First-principles data

r2SCAN gives AuRuO2 [P-1] a unit cell volume of 100.0 Å³ and a number of formula units Z of 2. PBE gives MnFe2Ge [Fm-3m] a conventional cell volume (Z = 4) of 184.2 Å³.